Calculated properties

Within DFT (r2SCAN), CrFe4Pd (F-43m) is found to have a ΔHf of 0.04 eV per atom.
Within PET-OMat-S+D3(BJ) (machine-learned potential), WRe2S2Se4 (Cm) is found to have a ΔHf of -0.44 eV per atom.
tetragonal GeMoSi (I4mm) was studied in PET-OMAD-S (machine-learned potential), where its ΔHf equals -0.40 eV per atom.
Within DFT (r2SCAN), monoclinic Cr3PoTe3 (Cm) is found to have a ΔHf of -0.40 eV per atom.
tetragonal MgO3Zr (I4/mcm) was studied in hybrid DFT (HSE06), where its ΔHf equals -2.90 eV per atom.
Within DFT (r2SCAN), orthorhombic CuPu2RbS4 (Cmcm) is found to have a ΔHf of -1.76 eV per atom.
rhombohedral Al2CuZn (R-3m) was studied in DFT (r2SCAN), where its ΔHf equals -0.05 eV per atom.
Within DFT (r2SCAN), tetragonal BCo2RuSc (P4/mmm) is found to have a ΔHf of -0.34 eV per atom.
tetragonal NNiSnSr (P4/nmm) was studied in SevenNet-0 (machine-learned potential), where its ΔHf equals -0.29 eV per atom.
Within DFT (r2SCAN), Ruddlesden-Popper O4SnSr2 (I4/mmm) is found to have a ΔHf of -2.64 eV per atom.
Within MACE-MPA-0 (machine-learned potential), orthorhombic O2Pb4SeTe (Amm2) is found to have a ΔHf of -0.73 eV per atom.
monoclinic PdPt2Sc2Zr (C2/c) was studied in DFT (r2SCAN), where its ΔHf equals -1.12 eV per atom.
Within DFT (r2SCAN), monoclinic AlAu4Mg (C2/m) is found to have a ΔHf of -0.41 eV per atom.
C14H30O22S2Zn (P-1) was studied in r2SCAN+rVV10, where its ΔHf equals -0.84 eV per atom.
Within r2SCAN+D4, monoclinic Cl5Ta (C2/m) is found to have a ΔHf of -1.65 eV per atom. When Cl5Ta (C2/m) is measured, the formation enthalpy is -859.8 kJ/mol, or -1.485 eV/atom (298 K).
Within DFT (LDA), PdIn6 (P4/mmm) (remark: doubtful: it includes the strain energy of another functional's geometry) is found to have a ΔHf of -0.11 eV per atom.
triclinic C20H12N2O4Pb (P-1) was studied in r2SCAN+rVV10, where its ΔHf equals -0.21 eV per atom.
Within DFT (r2SCAN), monoclinic Li4O6RuSb (C2) is found to have a ΔHf of -1.82 eV per atom.
RuPb4P4 (P1) was studied in DFT (r2SCAN), where its ΔHf equals 0.02 eV per atom.
Sc4RhAgAu2 (R-3m) was studied in DFT (r2SCAN), where its ΔHf equals -0.75 eV per atom.
rhombohedral GaNZr6 (R-3) was studied in DFT (r2SCAN), where its ΔHf equals -0.63 eV per atom.
Within r2SCAN+rVV10, monoclinic H3NaSSe (C2/m) is found to have a ΔHf of -0.39 eV per atom.
tetragonal Mo4PtTa5 (P4/mmm) was studied in DFT (r2SCAN), where its ΔHf equals -0.28 eV per atom.
Within DFT (r2SCAN), MgTa3Ru4 (Pmmm) is found to have a ΔHf of -0.45 eV per atom.
Hf4TiSSe9 (Cm) was studied in rVV10, where its ΔHf equals -1.27 eV per atom.
Within DFT (r2SCAN), triclinic BiGdO18V6 (P1) is found to have a ΔHf of -2.52 eV per atom.
La2Au6Si (P-3m1) was studied in PET-MAD-S 1.6 (machine-learned potential), where its ΔHf equals -0.64 eV per atom.
Within MACE-MPA-0 (machine-learned potential), orthorhombic AgBrCl3Cs2Li (Pmm2) is found to have a ΔHf of -1.63 eV per atom.
Within DFT (r2SCAN), tetragonal CHf6Zr2 (I4/mmm) is found to have a ΔHf of -0.15 eV per atom.
RbNaB2Br8 (R-3) was studied in r2SCAN+rVV10, where its ΔHf equals -1.02 eV per atom.
Within DFT (r2SCAN), orthorhombic NO3Sr2Ta (Immm) is found to have a ΔHf of -2.75 eV per atom.
Within DFT (r2SCAN), monoclinic AgAlO8Se2 (C2/m) is found to have a ΔHf of -1.16 eV per atom.